Simulation summary

crystal, space group, theory, result
CoZn2Si, "P63/mmc, No. 194", r²SCAN, bare intraband plasma frequency ħω_p 5.18 eV; lowest bare plasma energy over all polarisations 2.51 eV; lowest plasmon energy ħω_pl 17.56 eV; solar-weighted absorptance of an optically thick sample 49 %; daylight transmission at 10 nm thickness 29 %; hyperbolic window width 0.29 eV
Sc5NiGa2, "Pbam, No. 55", r²SCAN, bare intraband plasma frequency ħω_p 2.02 eV; lowest bare plasma energy over all polarisations 1.50 eV; lowest plasmon energy ħω_pl 13.68 eV; Q_LSP (−ε′/ε″) at 633 nm 0.13; solar-weighted absorptance of an optically thick sample 45 %; daylight transmission at 10 nm thickness 34 %
ZrWMo, Imma, r²SCAN, bare intraband plasma frequency ħω_p 4.86 eV; lowest bare plasma energy over all polarisations 4.78 eV; lowest plasmon energy ħω_pl 19.96 eV; solar-weighted absorptance of an optically thick sample 39 %; daylight transmission at 10 nm thickness 11 %; hyperbolic window width 0.00 eV
PdAgGa4, "Fddd, No. 70", r²SCAN, bare intraband plasma frequency ħω_p 7.15 eV; lowest bare plasma energy over all polarisations 6.70 eV; lowest plasmon energy ħω_pl 13.88 eV; Q_LSP (−ε′/ε″) at 633 nm 0.29; solar-weighted absorptance of an optically thick sample 29 %; daylight transmission at 10 nm thickness 15 %
VRh2Pt, "Amm2, No. 38", r²SCAN, bare intraband plasma frequency ħω_p 3.86 eV; lowest bare plasma energy over all polarisations 3.72 eV; lowest plasmon energy ħω_pl 10.11 eV; solar-weighted absorptance of an optically thick sample 31 %; daylight transmission at 10 nm thickness 6 %; hyperbolic window width 0.00 eV
MoSi2-type Au2Al, -, r²SCAN, bare intraband plasma frequency ħω_p 7.57 eV; lowest bare plasma energy over all polarisations 6.52 eV; lowest plasmon energy ħω_pl 15.25 eV; Q_LSP (−ε′/ε″) at 633 nm 0.36; solar-weighted absorptance of an optically thick sample 32 %; daylight transmission at 10 nm thickness 23 %
MnCuAuZn, "F-43m, No. 216", r²SCAN, bare intraband plasma frequency ħω_p 7.49 eV; lowest plasmon energy ħω_pl 12.50 eV; Q_LSP (−ε′/ε″) at 633 nm 1.5; solar-weighted absorptance of an optically thick sample 31 %; daylight transmission at 10 nm thickness 52 %; ⟨ε_2^inter⟩ (800–2500 nm) 11
TaVGeC, "P63mc, No. 186", r²SCAN, bare intraband plasma frequency ħω_p 4.11 eV; lowest plasmon energy ħω_pl 21.74 eV; solar-weighted absorptance of an optically thick sample 42 %; daylight transmission at 10 nm thickness 26 %; hyperbolic window width 0.00 eV; ⟨ε_2^inter⟩ (800–2500 nm) 43
LaNi6Sn6, "Immm, No. 71", r²SCAN, bare intraband plasma frequency ħω_p 3.02 eV; lowest bare plasma energy over all polarisations 2.54 eV; lowest plasmon energy ħω_pl 15.14 eV; solar-weighted absorptance of an optically thick sample 46 %; daylight transmission at 10 nm thickness 25 %; hyperbolic window width 0.00 eV
HfTiInC, "P-3m1, No. 164", r²SCAN, bare intraband plasma frequency ħω_p 3.84 eV; lowest bare plasma energy over all polarisations 1.78 eV; lowest plasmon energy ħω_pl 15.03 eV; solar-weighted absorptance of an optically thick sample 48 %; daylight transmission at 10 nm thickness 23 %; hyperbolic window width 0.00 eV
HfPd7, "I4/mmm, No. 139", r²SCAN, bare intraband plasma frequency ħω_p 4.44 eV; lowest bare plasma energy over all polarisations 3.63 eV; lowest plasmon energy ħω_pl 8.59 eV; Q_LSP (−ε′/ε″) at 633 nm 0.10; solar-weighted absorptance of an optically thick sample 38 %; daylight transmission at 10 nm thickness 16 %
Pd5Sb, "C2/m, No. 12", r²SCAN, bare intraband plasma frequency ħω_p 4.85 eV; lowest bare plasma energy over all polarisations 4.42 eV; Q_LSP (−ε′/ε″) at 633 nm 0.48; solar-weighted absorptance of an optically thick sample 33 %; daylight transmission at 10 nm thickness 24 %; hyperbolic window width 0.00 eV
AuInGa4, "C2/m, No. 12", r²SCAN, bare intraband plasma frequency ħω_p 6.91 eV; lowest bare plasma energy over all polarisations 5.50 eV; lowest plasmon energy ħω_pl 13.37 eV; Q_LSP (−ε′/ε″) at 633 nm 1.4; solar-weighted absorptance of an optically thick sample 17 %; daylight transmission at 10 nm thickness 12 %
BaHf4Se8, "R-3m, No. 166", r²SCAN+rVV10, bare intraband plasma frequency ħω_p 2.88 eV; lowest bare plasma energy over all polarisations 0.72 eV; lowest plasmon energy ħω_pl 1.33 eV; width of the transparency window above the plasmon 0.69 eV; solar-weighted absorptance of an optically thick sample 66 %; daylight transmission at 10 nm thickness 57 %
HfZr3N4, "R-3m, No. 166", r²SCAN, bare intraband plasma frequency ħω_p 8.06 eV; lowest bare plasma energy over all polarisations 7.62 eV; lowest plasmon energy ħω_pl 3.32 eV; width of the transparency window above the plasmon 0.15 eV; Q_LSP (−ε′/ε″) at 633 nm 10; solar-weighted absorptance of an optically thick sample 10 %
WMoBe4, P-3m1, r²SCAN, bare intraband plasma frequency ħω_p 3.60 eV; lowest bare plasma energy over all polarisations 3.18 eV; lowest plasmon energy ħω_pl 8.16 eV; solar-weighted absorptance of an optically thick sample 41 %; daylight transmission at 10 nm thickness 17 %; hyperbolic window width 0.00 eV